Computed values

Task: estimate the r2SCAN result for Zn4GaAl4 [I4/mmm].
Answer: reflectivity at 450 nm 88 %, reflectivity at 550 nm 85 %, reflectivity at 633 nm 79 % and reflectivity at 650 nm 78 %

Q: What does SCAN+rVV10 give for the point defect Sn_{Ge} in orthorhombic ZnGeN2 [Pna21] (1 out of 8) (remark: doubtful: it includes the strain energy of another functional's geometry)?
A: The energy of substitution is 1.34 eV.